Calculated properties

Formula	Symmetry	Case	Functional	Remark	Result	experiment
Ti3Se	I-4	-	r2SCAN meta-GGA	-	interband ε2 (0.5 eV) 65; interband ε2 (0.75 eV) 51; interband ε2 (1 eV) 40; interband ε2 (1.25 eV) 35; interband ε2 (1.5 eV) 32; interband ε2 (2 eV) 24	-
La3Cu2Zn	Cmmm	-	r2SCAN meta-GGA	-	mean Bader charge (La) 1.18 e; mean Bader charge (Cu) -1.24 e; mean Bader charge (Zn) -1.06 e	-
LaLuO3	P3m1	+1.6% biaxial strain in the (11-20) plane	HSE06@PBE	-	calculated band gap 5.85 eV	unstrained LaLuO3 (perovskite, Pnma): optical gap 5.6 eV
Y6MnSi2S14	P3	(10-10) surface, ending in S over S and Y	r2SCAN meta-GGA	-	mean surface energy 0.68 J/m²; mean tensile surface stress averaged over directions 1.3 N/m	-
PbSnTe2	R-3m	p-type conduction	r2SCAN with spin–orbit coupling	The undoped crystal's own electrons and holes change the coefficient by 10 μV/K or more up to 10¹⁸ per cm³ at 300 K, up to 10¹⁹ at 600 K and up to 10²⁰ at 900 K, and the second set's often at heavier doping and lower temperature too. Those values hang on the gap, and on giving electrons and holes the same relaxation time. r2SCAN usually makes a gap too narrow. HSE06 gives these bands a gap of 0.06 eV	Seebeck coefficient at 300 K (doping 1e+18 per cm³) 156 μV/K; Seebeck coefficient at 300 K (doping 1e+19 per cm³) 121 μV/K; Seebeck coefficient at 300 K (doping 1e+20 per cm³) 114 μV/K; Seebeck coefficient at 300 K (doping 1e+21 per cm³) 42 μV/K	-
cupric selenite	Pbca	temperature: 300	Boltzmann equation in r2SCAN+U	-	mean width of the phonons, as a share of their frequency, in r2SCAN+U at 300 K 2.4 %; share of the lattice thermal conductivity that is tunnelling between modes in r2SCAN+U at 300 K 10 %	-
AsSe2	C2/m	holes	HSE06 with spin–orbit coupling	-	highest power factor over relaxation time (with a coefficient of at least 100 microvolt per K, 600 K) 26 ×10¹⁰ W/(m K² s)	-
RbKNaCl3	P21/m	-	r2SCAN+rVV10	-	volume 29.2 Å³/atom	-
La6RuIr	R-3	-	r2SCAN meta-GGA	-	colour CIELAB (L*) 78; colour CIELAB (a*) 2; colour CIELAB (b*) 4; colour CIELAB (C*) 4	-
Sn4SbTe5	I4/m	-	r2SCAN+rVV10	-	colour CIELAB (L*) 90; colour CIELAB (a*) 2; colour CIELAB (b*) 2; colour CIELAB (C*) 3	-
Ga2B5As2Sb5	R3m	-	DFT (PBEsol)	-	volume 19.1 Å³/atom	-
magnesium tellurite molybdate	P21212	interstitial O	r2SCAN+rVV10 with HSE06 band edges	-	transition level above valence band (+2/+1) 0.80 eV; transition level below conduction band (+2/+1) 3.39 eV; transition level above valence band (+1/0) 1.06 eV; transition level below conduction band (+1/0) 3.13 eV; transition level above valence band (0/-2) 2.34 eV; transition level below conduction band (0/-2) 1.85 eV	-
Ag2InGaO4	P-3m1	Sr on Ag's site, in equilibrium with the phases into which the crystal would decompose	r2SCAN with HSE06 band edges	-	formation energy with Fermi level in mid gap 1.93 eV	-
C7H8O2S	P-1	-	r2SCAN+rVV10	-	bulk over shear modulus 1.83; longitudinal sound speed 3.94 km/s; transverse sound speed 2.21 km/s; mean sound speed 2.46 km/s; Debye temperature 348 K; minimum lattice thermal conductivity 1.0 W/(m K)	-
RbLa9Ir4O24	I4/m	-	r2SCAN meta-GGA	-	energy above hull 0.0 meV/atom; cohesive energy 6.14 eV/atom; density 7.70 g/cm³; formation energy with spin-orbit coupling -2.659 eV/atom	-
BaLa on amorphous HfO2	-	-	r2SCAN with HSE06 band edges	a learned potential made the glass; doubtful	hole barrier 4.66 eV	-
zirconium replacing titanium at the interface of C54 TiSi2(311) on Si(111)	-	at a coverage of 1.3 × 10¹⁴ atoms cm⁻²	r2SCAN meta-GGA	the contact is strongly strained; an idealized interface; this method failed its lab check	energy relative to the main interface site (as an interstitial, in the interior of Si) 3.92 eV; energy relative to the main interface site (in place of Ti, in the first atomic layer of C54-TiSi2) 0.00 eV; energy relative to the main interface site (in place of Ti, in the second atomic layer of C54-TiSi2) 0.12 eV; energy relative to the main interface site (in place of Ti, in the interior of C54-TiSi2) 0.22 eV	-
C12H14N2O7S	P-1	-	r2SCAN+rVV10	-	distance to the next valence band 0.57 eV	-
La5RuSe4	I4/m	-	DFT (PBEsol)	-	volume 27.2 Å³/atom	-
AuAsTeO6	P-31c	-	r2SCAN meta-GGA	-	volume 13.1 Å³/atom	-
LaAgP4O12	P21/c	-	r2SCAN meta-GGA	-	r2SCAN gap without the coupling 4.37 eV	-
Mg2HgCdS4	I-42m	-	G0W0 from r2SCAN (with r2SCAN's spin-orbit coupling added)	-	calculated least direct gap by G0W0 with spin-orbit coupling 3.11 eV; calculated excess of the least direct gap over the band gap by G0W0 with spin-orbit coupling 0.00 eV	-
CoP2O7	P-1	-	r2SCAN+U	-	net magnetic moment 0.00 μB/atom	-
C2H6N10O2	P-1	+1% biaxial strain in the (001) plane	optB86b-vdW	doubtful	hole mass (harmonic mean over directions) 5.506 m_e	-
Rh2PdZn3	Cmmm	-	r2SCAN meta-GGA	-	plasma frequency 5.69 eV; rms Fermi velocity 6.56 ×10⁵ m/s; resistivity times mean free path 11.0 ×10⁻¹⁶ Ω m²; lowest plasma frequency 5.46 eV; highest plasma frequency 5.81 eV; resistivity times mean free path along best axis 10.4 ×10⁻¹⁶ Ω m²	-
Rb2ZnTiS4	Fddd	-	r2SCAN with spin–orbit coupling	-	valence spin splitting 0.00 meV; valence spin splitting coefficient α 0.00 eV Å; conduction spin splitting 0.00 meV; conduction spin splitting coefficient α 0.00 eV Å	-
ordered Mg0.25Cd0.75Te	P-43m	Mg monovacancy	r2SCAN+rVV10 with HSE06 band edges	further charges may be stable	zero phonon line (electron capture at charge -1) 1.12 eV; relaxation energy (electron capture at charge -1) 0.40 eV; mean phonon energy (electron capture at charge -1) 11 meV; lower bound on the Huang Rhys factor (electron capture at charge -1) 36.0; classical barrier to nonradiative capture (electron capture at charge -1) 0.32 eV; emission peak if radiative (electron capture at charge -1) 0.72 eV	-
Ti4RuRh	P4/mmm	-	SevenNet-0 (machine-learned potential)	-	elastic constant C44 37.90 GPa; Poisson's ratio (Hill average) 0.400; longitudinal speed of sound in a polycrystal 5.695 km/s; transverse speed of sound in a polycrystal 2.324 km/s; elastic Debye temperature 313.9 K	-
Zr2RuPtSb2	I-42d	p-type conduction	r2SCAN with spin–orbit coupling	The undoped crystal's own electrons and holes change the coefficient by 10 μV/K or more up to 10¹⁸ per cm³ at 900 K, and the second set's often at heavier doping and lower temperature too. Those values hang on the gap, and on giving electrons and holes the same relaxation time. HSE06 gives these bands a gap of 1.59 eV	Seebeck coefficient at 600 K (doping 1e+18 per cm³) 720 μV/K; Seebeck coefficient at 600 K (doping 1e+19 per cm³) 523 μV/K; Seebeck coefficient at 600 K (doping 1e+20 per cm³) 333 μV/K; Seebeck coefficient at 600 K (doping 1e+21 per cm³) 173 μV/K	-
CsPrZnTe3	Cmcm	-	r2SCAN+rVV10	-	bulk over shear modulus 1.77; longitudinal sound speed 2.62 km/s; transverse sound speed 1.49 km/s; mean sound speed 1.66 km/s; Debye temperature 147 K; minimum lattice thermal conductivity 0.28 W/(m K)	-
TlC4O2F2	P-1	-	r2SCAN meta-GGA	-	formation energy -0.89 eV/atom	-
Bi2CdTcO6	R3	-	r2SCAN meta-GGA	-	nearest neighbours (Tc–O) 2.03 Å; nearest neighbours (Cd–O) 2.20 Å; nearest neighbours (Bi–O) 2.31 Å	-